Calculated properties

| Compound | Symmetry | Theory | Result |
|---|---|---|---|
| V3Se2 | I4/mmm | r2SCAN+rVV10 | unit cell volume (Z = 2) 164.9 Å³ |
| Ca₂MnO₆Tc | P2₁/c | r2SCAN meta-GGA | cell volume (Z = 2) 218.2 Å³ |
| Ag₂BeGeS₄ | I4̄ | r2SCAN meta-GGA | cell volume (Z = 2) 316.2 Å³ |
| IrPtCuAl3 | Pmmm | PET-OMAD-S (machine-learned potential) | unit cell volume (Z = 1) 96.18 Å³; volume per atom 16.03 Å³ |
| dirubidium peroxide | Immm | r2SCAN meta-GGA | unit cell volume (Z = 2) 176.8 Å³ |
| GeMgSb₂ | P3m1 | DFT (PBEsol) | volume of the conventional unit cell (4 atoms) 125.3 Å³ |
| Cu₂MgSi₂Y | P3̄m1 | SCAN | unit cell volume (6 atoms) 96.94 Å³; volume per atom 16.16 Å³ |
| Mg3CdZn4O8 | Pm | DFT (PBE) | volume of the unit cell (16 atoms) 205.4 Å³; volume per atom 12.83 Å³ |
| C₂₀H₈N₂S₄ | P2₁ | optPBE-vdW | unit cell volume 836.5 Å³; number of atoms in the cell 68 |
| AgCs₂I₆Y | Fm3̄m | AM05 | volume of the conventional unit cell (Z = 4) 1731 Å³; volume per atom 43.28 Å³ |
| Bi₂MnSr | P4/nmm | DFT (PBEsol) | conventional cell volume (Z = 2) 227.1 Å³ |
| BiILi₂O₆ | Fm3̄m | r2SCAN meta-GGA | unit cell volume 561.2 Å³; number of formula units Z 4 |